{"formula": "Fe(TeO3)F", "sg": "P21/c, monoclinic", "xc": "r2SCAN+U", "average on-site harmonic force constant for iron [N/m]": 269, "average on-site harmonic force constant for tellurium [N/m]": 443, "average on-site harmonic force constant for oxygen [N/m]": 215, "average on-site harmonic force constant for fluorine [N/m]": 109}
{"formula": "VRuPdSi3 (vanadium ruthenium palladium silicide)", "sg": "Pmm2, orthorhombic", "xc": "MACE-MPA-0 (machine-learned potential)", "remark": "without LO-TO splitting", "maximum zone-center phonon frequency (no LO-TO splitting) [cm-1]": 304}